DFT results

SnCa<sub>4</sub>Se<sub>5</sub> (space group C2/m, monoclinic) was studied in r²SCAN+rVV10 and r²SCAN, where its hole Fröhlich coupling constant equals 3.35, its hole-polaron binding energy E<sub>b</sub> equals 85 meV, its m* (hole polaron) equals 3.6 mₑ and its mean energy of the longitudinal polar phonons equals 24 meV. Within r2SCAN, SrMg<sub>3</sub>C<sub>4</sub>O<sub>12</sub> (space group R32, rhombohedral) is found to have a volume per atom of 10.5 Å^3/atom. The Eu<sub>Na</sub> defect in PbNa<sub>2</sub>I<sub>4</sub> (space group Cmmm, orthorhombic) (in the growth regime where the defect forms most readily) was studied in r²SCAN+rVV10 with HSE06 band edges, where its E<sub>form</sub> (E<sub>F</sub> at midgap) equals 0.26 eV. Within HSE12s, CsGeBiBr<sub>6</sub> (11-20) (space group P312, trigonal) (14.5 Å thick) is found to have a surface ionization potential (IP) of 7.05 eV. AmNaRb<sub>2</sub>Br<sub>6</sub> (space group Fm-3m, cubic) was studied in HSE06, where its calculated band gap E<sub>g</sub> equals 2.55 eV. The V<sub>Rh</sub> defect in RhSbSe (space group P2<sub>1</sub>3, cubic) was studied in r²SCAN with HSE06 band edges, where its number of unpaired electrons in the +1 charge state equals 0.00, its number of unpaired electrons in the 0 charge state equals 1, its number of unpaired electrons in the -2 charge state equals 1 and its number of unpaired electrons in the -3 charge state equals 0.00. Within PBEsol+DMFT at 600 K with a fixed double counting, paramagnetic, Al<sub>3</sub>Mn (space group Cmcm, orthorhombic) (double counting: fixed, bands: pbesol, kelvin: 600) is found to have an E<sub>g</sub> (DMFT, paramagnetic) of 0.0 eV, a ratio of the DMFT effective mass to the band mass of 1.91, a linear specific-heat coefficient γ (DMFT, per f.u.) of 11.7 mJ/(mol K²), a largest long-time local moment (z component, paramagnetic DMFT) of 0.90 Bohr magnetons and a largest single-axis instantaneous local moment from dynamical mean-field theory of 2.16 Bohr magnetons. Experimentally, Al3Mn (phase not stated) has a band gap of 0 eV (metallic, no gap). Within r2SCAN, Ru<sub>3</sub>FeTi<sub>4</sub> (space group Pmmm, orthorhombic) is found to have a Ti 3d PDOS at E<sub>F</sub> (states/eV/Ti atom) of 0.25, a Fe 3d PDOS at E<sub>F</sub> (states/eV/Fe atom) of 0.25 and a Ru 4d PDOS at E<sub>F</sub> (states/eV/Ru atom) of 0.10. CaMoO4(001) (I4_1/a)/Cu2ZnGeS4(001) (I-42m) was studied in r²SCAN+rVV10, where its W<sub>sep</sub> equals 0.66 J m⁻², its shortest nearest-neighbour distance across the interface equals 2.15 Å and its interface dipole potential equals -0.48 eV. the cubic NbC(100)/cubic MgRh<sub>2</sub>O<sub>4</sub>(100) interface was studied in r²SCAN+rVV10 with HSE06 band edges (remark: this method failed a lab check: a barrier's change between two metals on one substrate), where its n-type SBH equals 1.58 eV and its p-type SBH equals 1.53 eV. MoOF<sub>2</sub> (space group Immm, orthorhombic) was studied in HSE06, where its max. abs. magnetic moment per Mo atom (within atomic spheres) equals 1.08 Bohr magnetons and its max. abs. magnetic moment per O atom (within atomic spheres) equals 0.10 Bohr magnetons. Within r²SCAN+U, BiCrTeO6 (space group P-31c) (at 300 K) is found to have a cutoff frequency for 50% of the phonon heat transport in 100 nm grains of 96 1/cm and a cutoff frequency for 90% of the phonon heat transport in 100 nm grains of 332 1/cm.